Computed values

GGA-PBEsol gives δ′-NbN (-2% (0001) biaxial strain) a resistivity at 300 K of 14.8 μΩ cm. Measurements on unstrained NbN (cubic, Fm-3m) find a resistivity of 58 μΩ cm.